First-principles data

crystal & space group & functional & remark & result \\
\hline
orthorhombic Fe2 Mn1 Ni5 & Cmmm & DFT-PBEsol & - & volume of the conventional unit cell 172.8 Å³; number of atoms in the cell 16; volume per atom 10.80 Å³ \\
cubic Fe1 Ir7 & Fm$\bar{3}$m & DFT-HSE06 & not the ground state & cell volume V (Z = 4) 445.6 Å³; volume per atom 13.93 Å³ \\